formula & symmetry & system & method & remark & result \\
\hline
dolomite C2CaMgO6 & - & (0001)-plane biaxial strain: -3% & DFT (r2SCAN) & doubtful & electron effective mass 1.88 m_e \\
GaI3 & P21/c & - & hybrid DFT (HSE06) & - & calculated least direct gap 3.18 eV \\
InN2Sc & P-4m2 & (001)-plane biaxial strain: +1% & optB88-vdW & - & calculated band gap 1.33 eV \\
AlGaPSb & Pmm2 & - & DFT (PBEsol) & - & lowest optical phonon at the zone centre (negative if imaginary) 71.81 cm⁻¹ \\
rock-salt MgS & - & at p = 15 GPa & revTPSS & - & electron effective mass 0.35 m_e \\
CoK3O4 & Pnma & - & r2SCAN+U & - & calculated band gap 1.18 eV \\
Ir3MgPt2Zn4 & P4/mmm & - & DFT (r2SCAN) & - & formation energy -0.42 eV/atom \\
MoS2 & - & indium at the molybdenum position (In_Mo) in a sheet, 1 out of 12 & DFT (PBEsol) & - & lattice constant a 3.186 Å; height between the outermost atoms 3.173 Å; mean distance from the doped site to its 6 nearest neighbours 2.585 Å; change in area per atom 2.959 % \\
AlLuPd2 & Fm-3m & - & DFT (r2SCAN) & - & share of sunlight that a flat surface absorbs 31 %; plasmonic quality −ε1/ε2 at 633 nm 1.71; reflectance at 633 nm 75 %; transmittance of daylight through a film 10 nm thick 55 % \\
Bi3K3Mg2Pb & P2/c & - & hybrid DFT (HSE06) & - & calculated band gap 0.42 eV \\
MoNi & P21/m & - & DFT (r2SCAN) & - & magnetic moment 0.00 μB/atom \\
CuF6NaNi & Pc & - & hybrid DFT (HSE06) & - & band gap by HSE06 2.20 eV \\
Lu2Si2O7 & C2/m & +3% biaxial strain in the (001) plane & DFT (PBE) & doubtful & energy relative to the unstrained cell 14.69 meV/atom \\
V_O3 (threefold site) adjacent to Ta and Sr in HfO2 with Δμ(O) = −2 eV & - & - & r2SCAN (Freysoldt) & - & depth of the first electron 1.47 eV; optical depth of the first electron 2.70 eV; correlation energy U 0.422 eV; binding energy 2.22 eV \\
BaCo2O3 & Imm2 & double counting: following, kelvin: 600 & PBEsol+DMFT at 600 K, paramagnetic & - & gap of the paramagnet by DMFT 3.2 eV; paramagnet's largest lasting local moment along one axis by DMFT 2.9 μB; largest instantaneous local moment along one axis by DMFT 2.88 μB \\
rock-salt CSi & Fm-3m & - & PBE+D3 & doubtful: it includes the strain energy of another functional's geometry & energy relative to the wurtzite structure 717.9 meV/atom \\